Simulation summary

Q: What does r²SCAN give for Sc₂Te [No. 71]?
A: The modulus of elasticity in shear is 31.5 GPa, the Young's modulus (Y) is 81.8 GPa, the ν is 0.30, the density is 4.98 g/cm^3, the hydrostatic bulk modulus is 68.2 GPa and the universal anisotropy index A^U is 3.3.